First-principles data

formula; symmetry; theory; remark; result
cubic ZnAu2Ti; Fm-3m, #225; r²SCAN; -; "cell volume 259.2 Å³; number of formula units Z 4"
tetragonal NdSb; I4/mmm, #139; SevenNet-0 (machine-learned potential); -; "cell volume 131.7 Å³; number of formula units Z 2"
tetragonal SnZnAg2S4; I-42m, #121; MS0; -; "cell volume 368.8 Å³; number of atoms in the cell 16"
NaLu2AuO4; P-3m1; r²SCAN; -; "cell volume 114.2 Å³; number of formula units Z 1"
hexagonal IrLaSb; P63/mmc, #194; PBEsol; -; "cell volume 144.1 Å³; number of atoms in the cell 6"
zincblende BeS; -; WC; -; cell volume (Z = 4) 114.2 Å³
orthorhombic SnAu2Ba2; Immm, #71; r²SCAN; -; cell volume (10 atoms) 305.1 Å³
monoclinic Hg2Cd2MgSe5; C2, #5; HSE06; -; "cell volume 1145 Å³; number of atoms in the cell 40"
MoZn3; Pm-3m; r²SCAN; -; cell volume (Z = 1) 55.96 Å³
SrTe2O6; R3; LDA; -; "cell volume (hexagonal axes) 383.3 Å³; number of atoms in the cell 27"
Mg3In2Se6; R3; r²SCAN; -; cell volume (hexagonal axes, 33 atoms) 932.2 Å³
tetragonal Pb2Cr; I4/mmm, #139; LAK; not the ground state; "cell volume 180.2 Å³; number of atoms in the cell 6; volume per atom 30.04 Å³"
monoclinic FeB3; C2/m, #12; r²SCAN; -; cell volume (16 atoms) 118.7 Å³
trigonal CuAgNi; P3m1, #156; PBEsol; -; "cell volume (Z = 1) 38.64 Å³; volume per atom 12.88 Å³"
In3Se2; C2/m; PBEsol; -; "cell volume 259.5 Å³; number of atoms in the cell 10"
hexagonal AlNiSc; P-62m, #189; r²SCAN; -; "cell volume 141.6 Å³; number of atoms in the cell 9"